Computed values

- Li2PdPt (space group R-3m, rhombohedral): r2SCAN volume per atom 13.6 Å³/atom
- AgAl2PSe2 (space group I-4m2, tetragonal): HSE06 calculated E_g (direct) 2.23 eV
- YThB2N2 (space group Pmma, orthorhombic): r2SCAN formation energy per atom -1.38 eV atom⁻¹
- CsVF3 (space group P63/mmc, hexagonal): r²SCAN+U calculated E_g (direct) 3.13 eV